DFT results

Ag3Ge [No. 221] by HSE06 -> unit-cell volume (Z = 1) 70.62 Å³, volume per atom 17.65 Å³
Ga2In2PSb3 [No. 115] by r2SCANh -> unit-cell volume 233.9 Å³, number of formula units Z 1, volume per atom 29.24 Å³
InO3Sc [No. 194] by PET-OMat-S+D3(BJ) (machine-learned potential) -> unit-cell volume 131.0 Å³, number of atoms in the cell 10, volume per atom 13.10 Å³
CuSiZr4 [No. 97] by r²SCAN -> unit-cell volume (12 atoms) 231.5 Å³, volume per atom 19.29 Å³
HfLaNO2 [No. 51] by r²SCAN -> unit-cell volume (Z = 2) 140.0 Å³
MoO(SO4) [P-1] by HSE06 -> unit-cell volume (14 atoms) 179.2 Å³
Cd2PbSe2S2 [Fmm2] by LAK -> unit-cell volume 848.5 Å³, number of formula units Z 4
WB4 [P63/mmc] by PBE0 -> unit-cell volume 81.80 Å³, number of atoms in the cell 10
PbZn4SSe4 [R3m] by r²SCAN -> unit-cell volume (hexagonal axes) 602.2 Å³, number of atoms in the cell 30
BIr2 [No. 225] by PBEsol -> unit-cell volume (12 atoms) 147.4 Å³, volume per atom 12.28 Å³
AgCd2GaTe4 [Pm] by PET-MAD-S 1.6 (machine-learned potential) -> unit-cell volume 266.4 Å³, number of formula units Z 1
ScMnPb [P63/mmc] by MS-PBEl -> unit-cell volume 124.7 Å³, number of formula units Z 2, volume per atom 20.78 Å³
Cd2MgTe7Zn4 [No. 160] by PET-OMat-S+D3(BJ) (machine-learned potential) -> unit-cell volume (hexagonal axes) 1288 Å³, number of formula units Z 3
AlGaInP3 [No. 156] by PET-MAD-S 1.6 (machine-learned potential) -> unit-cell volume (Z = 1) 132.6 Å³
Al2CuIr [No. 123] by PBE -> unit-cell volume (4 atoms) 54.45 Å³
SrSn4SeS4 [Imm2] by PET-OMAD-S (machine-learned potential) -> unit-cell volume (20 atoms) 498.1 Å³
Cu [I4/mmm] by SevenNet-0 (machine-learned potential) (remark: doubtful) -> unit-cell volume (2 atoms) 23.67 Å³
F2HNO3Xe [No. 62] by r2SCAN+rVV10 -> unit-cell volume 445.8 Å³, number of atoms in the cell 32, volume per atom 13.93 Å³
BaCuSbSe3 [No. 11] by r²SCAN -> unit-cell volume (12 atoms) 329.2 Å³
AsFeTi [No. 189] by r²SCAN -> unit-cell volume 120.4 Å³, number of formula units Z 3
CoH6K2Zn [No. 164] by PBEsol -> unit-cell volume (10 atoms) 126.7 Å³
F6K2PtZn [No. 225] by r²SCAN -> unit-cell volume 595.2 Å³, number of atoms in the cell 40
La2CaAl [P4/mmm] by r2SCAN+SOC -> unit-cell volume (4 atoms) 139.3 Å³, volume per atom 34.82 Å³
CoNiRe4Sn6 [No. 71] by optPBE-vdW -> unit-cell volume 478.8 Å³, number of formula units Z 2
4H-germanium by optB88-vdW -> unit-cell volume (8 atoms) 194.3 Å³
Al2Mn3Th [No. 65] by r²SCAN -> unit-cell volume 216.4 Å³, number of formula units Z 2
Gd3Ni6Si2 [Im-3m] by r²SCAN -> unit-cell volume (44 atoms) 673.2 Å³
simple cubic Bi [Pm-3m] by PBEsol+D3(BJ) -> unit-cell volume (1 atom) 32.06 Å³, volume per atom 32.06 Å³
BiO9SmW2 [No. 62] by vdW-DF-cx -> unit-cell volume (52 atoms) 731.6 Å³
Cl4Cs2I2Ta [No. 139] by HSE06 -> unit-cell volume 673.8 Å³, number of atoms in the cell 18
N8Si5Ti [No. 216] by PBEsol -> unit-cell volume (56 atoms) 489.8 Å³, volume per atom 8.747 Å³
CeOs2Si2 [No. 139] by r²SCAN -> unit-cell volume 172.4 Å³, number of formula units Z 2